Calculated properties

Zr6CrSb2 (space group P-62m)
functional: DFT (r2SCAN)
electrons per atom (filled shells, Sb 5p): 3.7
band centre from the Fermi level (filled shells, Sb 5p): -3.54 eV

DyNiBi (space group F-43m)
functional: DFT (r2SCAN)
isochoric specific heat at 298 K: 0.169 J/(g K)

ZrCu2O5 (space group I4/mcm)
functional: DFT (r2SCAN)
calculated band gap: 0.00 eV

BaSrTeSe (space group R3m)
functional: r2SCAN+rVV10
bulk modulus: 38 GPa

TlCdN3O6 (space group R3), Cd_i center
functional: r2SCAN with HSE06 band edges
remark: further charges may be stable
transition level above valence band (+2/+1): 1.59 eV
transition level below conduction band (+2/+1): 2.26 eV

In2Al (space group C2/c), (001) surface, 13.3 Å film
functional: r2SCAN+D3(BJ)-ATM+SOC
density of states within about 0.2 eV of the Fermi level: 0.421 states/eV per atom

Ti7C3N4 (space group R-3m), Zr_Ti center (site 2 of 4), 14.3% Zr-doped
functional: DFT (r2SCAN)
lattice constant a: 3.060 Å
lattice constant c: 52.56 Å
mean distance from the doped site to its 6 nearest neighbours: 2.269 Å
change in volume per atom: 4.060 %

ZnCuRhSc (space group F-43m)
functional: DFT (r2SCAN)
permittivity at 633 nm (ε1): -2.5
permittivity at 633 nm (ε2): 10

Zn2OSe (space group I-42d)
functional: DFT (r2SCAN)
vibrational free energy (50 K): 42 meV/atom
vibrational free energy (100 K): 38 meV/atom
vibrational free energy (200 K): 22 meV/atom
vibrational free energy (298 K): -3 meV/atom
vibrational free energy (600 K): -123 meV/atom
vibrational free energy (1000 K): -339 meV/atom

In3La9C2 (space group P-3m1)
functional: DFT (r2SCAN)
log moment slope with log volume: 1.35
hydrostatic bulk modulus: 44.2 GPa

monoclinic strontium orthosilicate
functional: r2SCAN with HSE06 band edges
n type limit below conduction band: 0.87 eV

Be2NaRb3H8 (space group P-3m1)
functional: DFT (r2SCAN)
bulk modulus: 21 GPa

Au2Ag3La3 (space group P-62m)
functional: DFT (r2SCAN)
nearest neighbours (Ag–Ag): 3.01 Å
nearest neighbours (Ag–Au): 3.01 Å
nearest neighbours (La–Au): 3.13 Å

Ca2Sr2SiGe (space group P-4m2), at 3 GPa
functional: DFT-PBEsol
volume: 30.5 Å³ per atom

AlCs3H6 (space group Fm-3m)
functional: DFT (r2SCAN)
energy above hull: 9 meV/atom
cohesive energy: 2.27 eV/atom
density: 3.68 g/cm³

rhombohedral RbLaS2(10-14)/cubic BaSnO3(110) stack
functional: r2SCAN+rVV10
work of separation: 0.790 J/m²
shortest distance across: 2.40 Å
interface dipole: -0.365 eV

In3Be2NaF8 (space group P-3m1)
functional: r2SCAN shifted to the HSE06 gap
refractive index at long wavelengths: 1.81
electronic permittivity: 3.28
refractive index at 589 nm: 1.88
birefringence at long wavelengths: 0.020
birefringence at 589 nm: 0.026
Abbe number: 16

Ru3W (space group P63/mmc)
functional: PBEsol with spin–orbit coupling
resistivity at 300 K: 26.0 μΩ cm

alpha-cesium fluorosulfite
functional: DFT (r2SCAN)
mean Bader basin volume (Cs): 36.2 Å³
mean Bader basin volume (S): 14.7 Å³
mean Bader basin volume (O): 18.7 Å³
mean Bader basin volume (F): 17.1 Å³

PtCoFe6 (space group Pmmm), Al_Co center, 1 of 4 replaced
functional: DFT (r2SCAN)
substitution energy: 0.02 eV

AlZn2Pt (space group Pmmn)
functional: DFT (r2SCAN)
states at Fermi level with spin-orbit coupling: 0.25 per eV per atom
cohesive energy with spin-orbit coupling: 3.42 eV/atom

ScYNa2O4 (space group P2/m)
functional: r2SCAN shifted to the HSE06 gap
onset of direct absorption at 1 per μm: 6.14 eV
calculated onset above band gap: 0.32 eV
onset of direct absorption at 10 per μm: 6.39 eV
direct absorption at 589 nm: 0.00 per μm
efficiency of an ideal solar cell 0.5 μm thick by direct absorption: 0.0 %

SiC4H8Br4 (space group P21/m)
functional: diffusion Monte Carlo on cohesion (with LDA's fixed nodes, against r2SCAN)
correction by diffusion Monte Carlo to the cohesive energy: 0.02 eV per atom

SnZnSbP (space group Cc), mobile holes (h⁺)
functional: HSE06 with spin–orbit coupling
Seebeck coefficient at 900 K (doping 1e+18 per cm³): 534 μV/K
Seebeck coefficient at 900 K (doping 1e+19 per cm³): 364 μV/K
Seebeck coefficient at 900 K (doping 1e+20 per cm³): 197 μV/K
Seebeck coefficient at 900 K (doping 1e+21 per cm³): 89 μV/K

L21 Co2FeAl(110)/fcc Pt(110) stack
functional: r2SCAN+rVV10
work of separation: 4.90 J/m²
shortest distance across: 2.47 Å
contact potential: -0.571 eV

Al2SrTe4 (space group Cccm)
functional: r2SCAN+rVV10
hole mass (along b): 0.44 m_e
hole mass (along a): 0.83 m_e
hole mass (along c): 0.86 m_e

Sb21Te79 glass (at.%)
functional: r2SCAN+D3
remark: a learned potential made the glass
formation energy: 0.043 eV/atom

InYSe3 (space group Pnma)
functional: r2SCAN+rVV10
volume: 23.9 Å³ per atom

iron(III) hydrogen pyrophosphate (FeHP2O7) (space group P21/c)
functional: r2SCAN+U shifted to the HSE06 gap
refractive index at 589 nm (at 12° from c): 1.72
refractive index at 589 nm (along b): 1.73
refractive index at 589 nm (at 47° from a): 1.77

NiGa deposited on SiGe(100)
functional: DFT (r2SCAN)
interface energy: 0.71 J/m²

Cd2Hg2BeS5 (space group Imm2)
functional: DFT (r2SCAN)
calculated smallest direct gap: 0.851 eV

Mn4ZrLa (space group F-43m), SL with (m, n) = (1, 1)
functional: PET-OMat-S (machine-learned potential)
elastic Debye temperature: 225.9 K